{"compound": "MgSe (magnesium selenide)", "space_group": "#136", "system": "biaxially strained by +1.6% in the (100) plane, cell otherwise fixed", "method": "r2SCAN+D3(BJ)", "remark": "without LO-TO splitting", "highest-frequency Γ mode without LO–TO splitting [cm^-1]": 309}